Calculated properties

Q: What does r2SCAN give for ordered Ta0.5Nb0.5Cr2Mo in P-4m2, No. 115?
A: The formation energy per atom is 0.23 eV/atom.

Q: What does r2SCAN give for In4AgNi in P4/mmm, No. 123?
A: The formation energy per atom is -0.12 eV/atom.

Q: What does r²SCAN+rVV10 give for C14H18N2O4 in P-1, No. 2?
A: The formation energy per atom is -0.29 eV/atom.

Task: estimate the RPBE result for La2O6S in C2/c, No. 15.
Answer: formation energy per atom -2.53 eV/atom

Q: What does r2SCAN give for OsK5O6 in C2/m, No. 12?
A: The formation energy per atom is -1.54 eV/atom.

Q: What does HSE06 give for PtV2HfS8 in C2/m, No. 12?
A: The formation energy per atom is -1.00 eV/atom.

Task: estimate the r2SCAN result for In in I4/mmm, No. 139.
Answer: formation energy per atom 0.00 eV/atom

Task: estimate the rev-vdW-DF2 result for tetragonal CsO2 in I4/mmm, No. 139.
Answer: formation energy per atom -1.00 eV/atom
Experiment gives CsO2 (I4/mmm) a formation enthalpy of -68.4 kcal/mol (298 K).

Task: estimate the r2SCAN result for Ga5As7O25 in P3, No. 143.
Answer: formation energy per atom -1.51 eV/atom

Task: estimate the PBEsol result for Mg2PdCu3 in R-3m.
Answer: formation energy per atom -0.28 eV/atom

Q: What does r2SCAN give for Sn3Ru2NiMg3 in P-62m, No. 189?
A: The formation energy per atom is -0.14 eV/atom.

Q: What does PBEsol give for InAg in P-1, No. 2?
A: The formation energy per atom is -0.03 eV/atom.

Q: What does r2SCAN give for Pd2GdCeP2 in P-3m1, No. 164?
A: The formation energy per atom is -1.37 eV/atom.

Task: estimate the r2SCAN result for Ta2Bi4O11 in P-1, No. 2.
Answer: formation energy per atom -2.10 eV/atom

Task: estimate the r2SCAN result for Y2BaSi2O7F2 in P-1, No. 2.
Answer: formation energy per atom -3.66 eV/atom

Task: estimate the r²SCAN+U result for Cu3YPb2Ba2O8 in P2221, No. 17.
Answer: formation energy per atom -1.98 eV/atom